We ran MGGAC on Sc₂MoS [R3̄m] (remark: another spin order may be lower) and found that its magnetic moment is 1.61 μB/formula unit.
We ran vdW-DF-cx on Pr2PbO [P4/nmm] (remark: 4f moments left out) and found that its magnetic moment is 0.00 μB/formula unit.
We ran r²SCAN+rVV10 on PbFCl-type NdOCl (remark: 4f moments left out) and found that its magnetic moment is 0.00 μB/formula unit.
We ran r²SCAN on Dy₄MgRu [F4̄3m] (remark: 4f moments left out) and found that its magnetic moment is 0.00 μB/formula unit.
We ran MN15-L on Mo₂CrPdN [P4/mmm] (remark: doubtful; another spin order may be lower) and found that its magnetic moment is 1.21 μB/formula unit.
When Ti₄MoCu [P4/mmm] is calculated with r²SCAN (remark: the magnetic order is undecided), the magnetic moment is 1.0 μB/formula unit.
We ran r²SCAN on CoPt₅Zn₄ [P4/mmm] and found that its magnetic moment is 2.54 μB/formula unit.
When NiSn₁₇OSe₃₅ [Cm] is calculated with r²SCAN+rVV10, the magnetic moment is 0.00 μB/formula unit.
We ran r²SCAN+U on VSb(PO₄)₂ [P2₁/m] and found that its magnetic moment is 0.00 μB/formula unit.
When CuAu₂TiSe₄ [P2₁/m] is calculated with r²SCAN+rVV10 (remark: the magnetic order is undecided), the magnetic moment is 0.00 μB/formula unit.
When FePt₆Au [P4/mmm] is calculated with DFT-LDA, the magnetic moment is 4.15 μB/formula unit.
We ran r²SCAN+rVV10 on HgTa₂S₄ [Pmm2] and found that its magnetic moment is 0.00 μB/formula unit.
We ran r²SCAN on MgV₂O₅(SO₄) [P4/nmm] and found that its magnetic moment is 0.00 μB/formula unit.
When DyNiGe [Pnma] is calculated with r²SCAN (remark: 4f moments left out), the magnetic moment is 0.00 μB/formula unit.
When CaLaRu₂O₆ [Fm3̄m] is calculated with r²SCAN (remark: another spin order may be lower), the magnetic moment is 3.06 μB/formula unit.
When Fe₂O₃ [Pbca] is calculated with r²SCAN+U, the magnetic moment is 0.00 μB/formula unit.